Calculated properties

tetragonal AgNaF4 (I4/mcm), absolute temperature 300 K by r²SCAN → ω at 50% κph accumulation (100 nm grains) 56 cm-1, ω at 90% κph accumulation (100 nm grains) 193 cm-1
ZnWN2 (P63mc), at 300 K by r²SCAN → ω at 50% κph accumulation (100 nm grains) 141 cm-1, ω at 90% κph accumulation (100 nm grains) 216 cm-1
monoclinic CrMn2O4 (C2/c), absolute temperature 300 K by r2SCAN+U → ω at 50% κph accumulation (100 nm grains) 100 cm-1, ω at 90% κph accumulation (100 nm grains) 255 cm-1
LiLa2NbO6 (P21/c), at 300 K by r²SCAN → ω at 50% κph accumulation (100 nm grains) 57 cm-1, ω at 90% κph accumulation (100 nm grains) 327 cm-1
rhombohedral YCrB2O6 (R-3), absolute temperature 600 K by r2SCAN+U → ω at 50% κph accumulation (100 nm grains) 104 cm-1, ω at 90% κph accumulation (100 nm grains) 310 cm-1
triclinic Al11O15N (P1), absolute temperature 600 K by r²SCAN → ω at 50% κph accumulation (100 nm grains) 135 cm-1, ω at 90% κph accumulation (100 nm grains) 323 cm-1
BiAlIrO6 (P-31c), at 600 K by r²SCAN → ω at 50% κph accumulation (100 nm grains) 67 cm-1, ω at 90% κph accumulation (100 nm grains) 325 cm-1
tetragonal In3AgAs2S2 (P-4m2), absolute temperature 300 K by r2SCAN+rVV10 → ω at 50% κph accumulation (100 nm grains) 53 cm-1, ω at 90% κph accumulation (100 nm grains) 131 cm-1